DFT results

zirconium trisulfide (P2_1/m) / HSE06 hybrid DFT / calculated E_gap: 2.01 eV [experiment: optical gap = 2.17 eV (monoclinic, single crystal, optical transmission)]
SrHgCl4 (I-42m) / r2SCAN+rVV10 / formation energy: -1.80 eV/atom
ScInO3 (R32), ordering with R32 symmetry, 88% of pairs unlike / GGA-PBEsol (remark: doubtful) / m_h* (harmonic average over directions): 1.808 m0
V2C (P-3m1), on the lattice of Nb2C / GGA-PBEsol / avg. NN distance r_NN: 2.056 Å / mean bond length between the V site and its 3 nearest neighbours: 2.056 Å